## monoclinic AuSn₄SeS₂ (P2/m, #10)
r²SCAN results
average QTAIM charge of Au: -0.87 e
average QTAIM charge of Sn: 0.94 e
average QTAIM charge of Se: -0.91 e
average QTAIM charge of S: -0.99 e

## Ti3In2Ga (Cmmm)
r²SCAN results
average QTAIM charge of Ti: 0.88 e
average QTAIM charge of In: -0.86 e
average QTAIM charge of Ga: -0.93 e

## monoclinic GaV₂O₆ (Cm, #8)
r2SCAN+U results
average QTAIM charge of Ga: 2.05 e
average QTAIM charge of V: 2.25 e
average QTAIM charge of O: -1.09 e

## Mg4AgZn2 (R-3m)
r²SCAN results
average QTAIM charge of Mg: 1.46 e
average QTAIM charge of Ag: -1.69 e
average QTAIM charge of Zn: -2.08 e

## tetragonal Mg₅PdGa₄ (P4/mmm, #123)
r²SCAN results
average QTAIM charge of Mg: 1.56 e
average QTAIM charge of Pd: -1.86 e
average QTAIM charge of Ga: -1.48 e

## orthorhombic LaPdZn₂Al (Imm2, #44)
r²SCAN results
average QTAIM charge of La: 1.55 e
average QTAIM charge of Pd: -1.68 e
average QTAIM charge of Zn: -0.45 e
average QTAIM charge of Al: 1.02 e

## trigonal K₂Ga₂Sb₂O₇ (P3̄m1, #164)
r²SCAN results
average QTAIM charge of K: 0.87 e
average QTAIM charge of Ga: 1.96 e
average QTAIM charge of Sb: 1.82 e
average QTAIM charge of O: -1.33 e

## rhombohedral Ti₃Rh₃Ga₂ (R3m, #160)
r²SCAN results
average QTAIM charge of Ti: 1.19 e
average QTAIM charge of Rh: -1.21 e
average QTAIM charge of Ga: 0.02 e

## monoclinic ZrNb₃Rh₆ (P2₁/m, #11)
r²SCAN results
average QTAIM charge of Zr: 1.66 e
average QTAIM charge of Nb: 1.16 e
average QTAIM charge of Rh: -0.86 e

## rhombohedral CoIr₂Zn (R3m, #160)
r²SCAN results
average QTAIM charge of Co: 0.47 e
average QTAIM charge of Ir: -0.47 e
average QTAIM charge of Zn: 0.46 e

## IrPd5Zn6 (Cmmm)
r²SCAN results
average QTAIM charge of Ir: -0.85 e
average QTAIM charge of Pd: -0.44 e
average QTAIM charge of Zn: 0.51 e

## RbEu2F8 (C2/m)
r²SCAN results
average QTAIM charge of Rb: 0.93 e
average QTAIM charge of Eu: 2.44 e
average QTAIM charge of F: -0.73 e

## Rb3Tl3HgF8 (R-3m)
r²SCAN results
average QTAIM charge of Rb: 0.89 e
average QTAIM charge of Tl: 0.84 e
average QTAIM charge of Hg: 1.26 e
average QTAIM charge of F: -0.81 e

## orthorhombic Hf₆Rh₅Zn (Immm, #71)
r²SCAN results
average QTAIM charge of Hf: 1.57 e
average QTAIM charge of Rh: -1.74 e
average QTAIM charge of Zn: -0.72 e

## cubic HfRuIrGa (F4̄3m, #216)
r²SCAN results
average QTAIM charge of Hf: 1.74 e
average QTAIM charge of Ru: -0.75 e
average QTAIM charge of Ir: -1.48 e
average QTAIM charge of Ga: 0.49 e

## monoclinic Cm₂AuP₂O (C2/m, #12)
r²SCAN results
Bader partial charge averaged over Cm sites: 1.81 e
average QTAIM charge of Au: -0.52 e
average QTAIM charge of P: -0.89 e
average QTAIM charge of O: -1.33 e

## orthorhombic CaNi₂Al₄ (Pnma, #62)
r²SCAN results
average QTAIM charge of Ca: 1.25 e
average QTAIM charge of Ni: -2.82 e
average QTAIM charge of Al: 1.10 e

## Ba6AsS4 (Cmcm)
r2SCAN+rVV10 results
average QTAIM charge of Ba: 1.33 e
average QTAIM charge of As: -1.92 e
average QTAIM charge of S: -1.48 e

## orthorhombic Rb₅TlS₄ (Pmmn, #59)
r2SCAN+rVV10 results
average QTAIM charge of Rb: 0.79 e
average QTAIM charge of Tl: 0.88 e
average QTAIM charge of S: -1.21 e

## rhombohedral ScHf₃Fe₈ (R3m, #160)
r²SCAN results
average QTAIM charge of Sc: 1.45 e
average QTAIM charge of Hf: 1.28 e
average QTAIM charge of Fe: -0.66 e

## monoclinic BaYbCo₄O₇ (Cc, #9)
r2SCAN+U results
average QTAIM charge of Ba: 1.59 e
average QTAIM charge of Yb: 2.15 e
average QTAIM charge of Co: 1.36 e
average QTAIM charge of O: -1.31 e

## rhombohedral Y₄Pt₃Ag (R3̄m, #166)
r²SCAN results
average QTAIM charge of Y: 1.72 e
average QTAIM charge of Pt: -1.95 e
average QTAIM charge of Ag: -1.02 e

## tetragonal Ca₂Pd₃P₄ (I4/mmm, #139)
r²SCAN results
average QTAIM charge of Ca: 1.45 e
average QTAIM charge of Pd: -0.29 e
average QTAIM charge of P: -0.51 e

## tetragonal Zr₂Pd₉Zn (P4/mmm, #123)
r²SCAN results
average QTAIM charge of Zr: 1.82 e
average QTAIM charge of Pd: -0.46 e
average QTAIM charge of Zn: 0.52 e

## monoclinic C₃₀H₃₀Fe₂N₆O₁₁ (C2, #5)
r2SCAN+rVV10 results
average QTAIM charge of N: -1.34 e
average QTAIM charge of H: 0.09 e
average QTAIM charge of Fe: 1.83 e
average QTAIM charge of C: 0.50 e
average QTAIM charge of O: -1.23 e

## Mg3N2 (Ia-3)
r²SCAN results
average QTAIM charge of Mg: 1.66 e
average QTAIM charge of N: -2.50 e

## Mn2RhGe (F-43m)
r²SCAN results
average QTAIM charge of Mn: 0.59 e
average QTAIM charge of Rh: -0.91 e
average QTAIM charge of Ge: -0.28 e

## Hf2TiTe4 (C2/m)
r2SCAN+rVV10 results
average QTAIM charge of Hf: 1.57 e
average QTAIM charge of Ti: 1.26 e
average QTAIM charge of Te: -1.10 e

## orthorhombic As₂S₃ (Pnma, #62)
r2SCAN+rVV10 results
average QTAIM charge of As: 0.91 e
average QTAIM charge of S: -0.60 e

## tetragonal Ba₂RhPd₃In₄ (P4̄m2, #115)
r²SCAN results
average QTAIM charge of Ba: 1.28 e
average QTAIM charge of Rh: -0.84 e
average QTAIM charge of Pd: -0.90 e
average QTAIM charge of In: 0.25 e

## triclinic C₁₀H₇NS (P1̄, #2)
r2SCAN+rVV10 results
average QTAIM charge of C: 0.06 e
average QTAIM charge of H: 0.07 e
average QTAIM charge of N: -1.30 e
average QTAIM charge of S: 0.26 e

## triclinic KCo(SO₄)₂ (P1̄, #2)
r2SCAN+U results
average QTAIM charge of K: 0.91 e
average QTAIM charge of Co: 1.89 e
average QTAIM charge of S: 4.10 e
average QTAIM charge of O: -1.37 e